DFT results

DFT-r2SCAN run on CaFe2O4-type calcium gallate finished: crystal density = 5.63 g/cm³, decomposition energy (negative if stable) = 8 meV/atom, cohesive energy (E_coh) = 5.18 eV/atom
r²SCAN+rVV10 run on a-(HfO2)0.64(SiO2)0.3(TiO2)0.06 (remark: a learned potential made the glass) finished: volumetric mass density = 6.84 g/cm³
DFT-r2SCAN run on NaLa2RuO6 (P21/c) finished: crystal density = 6.20 g/cm³, decomposition energy (negative if stable) = -39 meV/atom, cohesive energy (E_coh) = 5.87 eV/atom
r²SCAN0 run on Ba11Sr4PdO16 (I4/mmm) finished: crystal density = 5.95 g/cm³, decomposition energy (negative if stable) = 121 meV/atom
DFT-r2SCAN run on Zr56Ir14Si5B25 amorphous alloy (remark: a learned potential made the glass) finished: volumetric mass density = 7.92 g/cm³
DFT-HSE06 run on KScIn2Br6 (R3), R3 ordering, 70% unlike pairs finished: crystal density = 3.519 g/cm³, nearest-neighbor distance averaged over all atoms = 2.844 angstrom, a = 8.009 angstrom, lattice parameter c = 40.42 angstrom
DFT-r2SCAN run on Hf3Co2CuInSb2 (P3m1) finished: crystal density = 10.63 g/cm³, cohesive energy (E_coh) = 4.95 eV/atom
DFT-r2SCAN run on Nb2OF4 (Im-3m) finished: crystal density = 5.24 g/cm³, decomposition energy (negative if stable) = 258 meV/atom, cohesive energy (E_coh) = 5.51 eV/atom, DOS(EF) = 0.34 per eV per atom
DFT-r2SCAN run on ZrNi4As2 (P42/mnm) finished: crystal density = 8.58 g/cm³, decomposition energy (negative if stable) = -14 meV/atom, cohesive energy (E_coh) = 4.86 eV/atom, DOS(EF) = 0.74 per eV per atom
DFT-r2SCAN run on Bi14O16(SeO4)5 (C2) finished: crystal density = 7.91 g/cm³
DFT-r2SCAN run on delafossite AgRhO2 finished: crystal density = 7.90 g/cm³, cohesive energy (E_coh) = 4.20 eV/atom
DFT-r2SCAN run on NaAlP (C2/m) finished: crystal density = 2.08 g/cm³, decomposition energy (negative if stable) = 12 meV/atom, cohesive energy (E_coh) = 3.28 eV/atom
DFT-r2SCAN run on Hg2CdO2 (C2/m) finished: crystal density = 10.53 g/cm³, cohesive energy (E_coh) = 2.20 eV/atom
DFT-r2SCAN run on Fe13Co3 (P4/mmm) finished: crystal density = 8.15 g/cm³, decomposition energy (negative if stable) = 7 meV/atom, cohesive energy (E_coh) = 4.77 eV/atom, DOS(EF) = 0.45 per eV per atom
r²SCAN+rVV10 run on a-Ge5Sb26Te69 (remark: a learned potential made the glass) finished: volumetric mass density = 5.86 g/cm³
DFT-r2SCAN run on Tl2S3 (Cc) finished: crystal density = 5.94 g/cm³, decomposition energy (negative if stable) = 123 meV/atom, cohesive energy (E_coh) = 2.76 eV/atom
DFT-HSE06 run on CsKLaBiTe4 (P2/m) finished: crystal density = 5.236 g/cm³, nearest-neighbor distance averaged over all atoms = 3.329 angstrom, a = 8.109 angstrom, lattice parameter b = 4.664 angstrom, lattice parameter c = 9.052 angstrom, ∠(a, c) of the conventional cell = 107.4 degrees
DFT-r2SCAN run on Zr6Ti12O (R-3m) finished: crystal density = 5.37 g/cm³, decomposition energy (negative if stable) = 70 meV/atom, cohesive energy (E_coh) = 5.16 eV/atom, DOS(EF) = 0.88 per eV per atom
DFT-r2SCAN run on Sc3NiAl3Ge2 (P-62m) finished: crystal density = 4.59 g/cm³, decomposition energy (negative if stable) = -40 meV/atom, DOS(EF) = 0.44 per eV per atom
r²SCAN+rVV10 run on amorphous Si89Zr11 oxynitride with 20% N (remark: a learned potential made the glass) finished: volumetric mass density = 2.80 g/cm³
r²SCAN+rVV10 run on a-(Al2O3)0.371(TiO2)0.571(Sc2O3)0.057 (remark: a learned potential made the glass) finished: mass per unit volume = 3.615 g/cm³, tensile modulus = 148.141 GPa, mean number of nearest neighbours around a cation = 5.201, average bond distance = 1.900 angstrom, energy of formation = -3.300 eV/atom
DFT-r2SCAN run on TiWN3 (C2/c) finished: crystal density = 8.30 g/cm³, cohesive energy (E_coh) = 6.36 eV/atom, DOS(EF) = 0.04 per eV per atom
DFT-r2SCAN run on BaPt2In2 (I4/mmm) finished: crystal density = 10.36 g/cm³, decomposition energy (negative if stable) = 1 meV/atom, cohesive energy (E_coh) = 4.43 eV/atom, DOS(EF) = 0.56 per eV per atom
DFT-PBEsol run on Mn5Si3-type pentaniobium trisilicide finished: crystal density = 7.15 g/cm³, decomposition energy (negative if stable) = 92 meV/atom, DOS(EF) = 0.60 per eV per atom; vs observed: density 7.05 g/cm³ (hexagonal, stabilized by carbon, nitrogen and boron)